rhombohedral AcNaTe2 (R-3m), element: Na by r2SCAN, harmonic, at constant volume -> isochoric heat capacity at 298 K from r2SCAN harmonic lattice dynamics 98.0 J/(mol K)
orthorhombic O10Ra2RbTa3 (Amm2) by r2SCAN, harmonic, at constant volume -> isochoric heat capacity at 298 K from r2SCAN harmonic lattice dynamics 323 J/(mol K)